Calculated properties

We ran HSE06 with spin–orbit coupling on p-type conduction in antifluorite Mg₂Si and found that its Seebeck coefficient at 900 K (doping 1e+18 per cm³) is 26 μV/K, its Seebeck coefficient at 900 K (doping 1e+19 per cm³) is 336 μV/K, its Seebeck coefficient at 900 K (doping 1e+20 per cm³) is 298 μV/K and its Seebeck coefficient at 900 K (doping 1e+21 per cm³) is 122 μV/K.

When ZrPdPtAl (No. 216) is calculated with r2SCAN, the formation energy is -1.0 eV/atom.

When CsTl₂CdCl₅ (No. 140) is calculated with r2SCAN+rVV10, the rms displacement at 298 K (Cs, c) is 0.217 Å, the rms displacement at 298 K (Cs, perpendicular to c) is 0.151 Å, the rms displacement at 298 K (Tl, c) is 0.164 Å, the rms displacement at 298 K (Tl, perpendicular to c) is 0.226 Å, the rms displacement at 298 K (Cd, c) is 0.136 Å and the rms displacement at 298 K (Cd, perpendicular to c) is 0.171 Å.

When a-La₂O₃-Y₂O₃-HfO₂-ZrO₂ (25 mol% HfO₂, 18.8 mol% ZrO₂ and 17.2 mol% Y₂O₃, balance La₂O₃) is calculated with r2SCAN with HSE06's shift (remark: a learned potential made the glass), the computed Tauc gap is 5.255 eV and the refractive index at 633 nm is 2.071.

We ran r2SCAN on Ta3Be2B4 (C2/m) and found that its density is 11.64 g/cm³, its energy above competing phases is -4 meV/atom, its cohesive energy is 6.99 eV/atom and its states at Fermi level is 0.17 per eV per atom.

When La₂GaAl₂Si (No. 187) is calculated with r2SCAN, the wavelength (dip in reflectance) is 560 nm and the reflectance (dip in reflectance) is 48 %.

When FePt₅ (No. 12) is calculated with PET-OMat-S (machine-learned potential) (remark: without LO-TO splitting), the highest zone-center phonon is 204 cm-1.

When TiAg₃ (No. 139) is calculated with CHGNet 0.3.0 (machine-learned potential), the bulk modulus is 117 GPa.

We ran r2SCAN on NbCoRhPd (No. 47) and found that its mean Bader basin volume (Nb) is 12.5 Å³, its mean Bader basin volume (Co) is 11.8 Å³, its mean Bader basin volume (Rh) is 16.1 Å³ and its mean Bader basin volume (Pd) is 15.9 Å³.

When Gd2CN2O2 (P-3m1) is calculated with PBEsol, the volume is 14 Å³/atom.

When Fe₇Co₂Al₃ (No. 12) is calculated with PBEsol, the magnetic moment is 1.3 μB/atom.

When BaSr₂I₆ (No. 12) is calculated with r2SCAN+rVV10, the hole mass (at 19° from [10−1]) is 0.57 m_e, the hole mass (along b) is 1.5 m_e and the hole mass (at 22° from [101]) is 1.6 m_e.

When Tl₂Mn₂O₇ (No. 227) is calculated with r2SCAN+U, the vibrational free energy (50 K) is 65 meV/atom, the vibrational free energy (100 K) is 63 meV/atom, the vibrational free energy (200 K) is 53 meV/atom, the vibrational free energy (298 K) is 35 meV/atom, the vibrational free energy (600 K) is -55 meV/atom and the vibrational free energy (1000 K) is -229 meV/atom.

We ran r2SCAN on CrHf₄N₅ (No. 166) (species: N2) and found that its energy to give off N2 is 3.45 eV per molecule and its mass that the first step gives off as N2 is 0.80 %.

We ran r2SCAN shifted to the HSE06 gap on Ho2Cu2O2SeS (P4mm) and found that its refractive index at 589 nm (across c) is 2.74 and its refractive index at 589 nm (along c) is 2.60.

When CoTe₅ (No. 10) is calculated with PBEsol, the density of states within about 0.4 eV of the Fermi level is 0.647 states/eV per atom and the highest zone-centre vibration of the computed cell is 244.2 cm⁻¹.

We ran HSE06 on β-BaMo₂TeO₉ (001) (O termination above Te, from the bulk band edges) and found that its surface ionization energy is 8.8 eV.

When Fr₂PtSb₂ (010) (No. 63) is calculated with r2SCAN, the surface ionization energy is 2.4 eV.

When CoGaCrO₄ (No. 91) is calculated with r2SCAN+U (remark: without LO-TO splitting), the highest zone-center phonon is 693 cm-1.

When Tl₃Pu₂HfSe₆ (No. 12) is calculated with r2SCAN+rVV10, the magnetisation is 0.38 T and the spin polarisation at Fermi level is 100 %.

When ordered AgI₀.₇₅Cl₀.₂₅ (No. 221) is calculated with HLE16, the mean electronic relative permittivity is 4.413, the long-wavelength refractive index (mean over directions) is 2.101 and the birefringence (extraordinary less ordinary index) is 0.000.

When ErCo₄B (No. 191) is calculated with r2SCAN, the bulk modulus is 172 GPa.

We ran r2SCAN+rVV10 with HSE06 band edges on Pm on the Ga site in wurtzite GaSb (No. 186) (in the growth that favours it most) and found that its formation energy with Fermi level in mid gap is 2.21 eV.

We ran r2SCAN on LaPt₄GaAl₂ (No. 166) and found that its electrons per atom (filled shells, Ga 4s) is 1.1, its band centre from the Fermi level (filled shells, Ga 4s) is -8.26 eV, its electrons per atom (filled shells, Ga 4p) is 2.2, its band centre from the Fermi level (filled shells, Ga 4p) is -5.46 eV, its electrons per atom (filled shells, Al 3p) is 2.2 and its band centre from the Fermi level (filled shells, Al 3p) is -4.02 eV.

When AlB₂P₂As (No. 44) (at 2.5 GPa) is calculated with r2SCAN, the lowest optical phonon at the zone centre (negative if imaginary) is 123.9 cm⁻¹.

When FeUO₄ (No. 29) is calculated with r2SCAN+U, the hole mass (along a) is 10 m_e and the hole mass (along c) is 12 m_e.

When the Mössbauer hyperfine parameters of 121Sb in Ba₂ZnSb₂ (No. 36) is calculated with r2SCAN+rVV10, the mean isomer shift against InSb is 0.83 mm/s.

When LiMgSc6Zr4N12 (Fmm2) is calculated with r2SCAN, the density is 5.03 g/cm³, the energy above competing phases is 15 meV/atom, the cohesive energy is 6.44 eV/atom and the states at Fermi level is 0.09 per eV per atom.

We ran r2SCAN on ScPtGe (Pnma) and found that its mean Bader charge (Sc) is 1.66 e, its mean Bader charge (Pt) is -1.59 e and its mean Bader charge (Ge) is -0.07 e.

We ran r2SCAN shifted to the HSE06 gap on SrRhCuH₆ (No. 149) and found that its refractive index at 589 nm (across c) is 3.06 and its refractive index at 589 nm (along c) is 2.23.

When CrNiIr₂ (No. 123) is calculated with r2SCAN, the nearest neighbours (Cr–Ir) is 2.62 Å and the nearest neighbours (Ni–Ir) is 2.62 Å.

We ran SevenNet-0 (machine-learned potential) on Mg₃Pt₂PdGa₃ (No. 189) (remark: doubtful: it relaxed to a cell whose proportions differ from the given one's by over 8%) and found that its lowest optical phonon at the zone centre (negative if imaginary) is 69.03 cm⁻¹.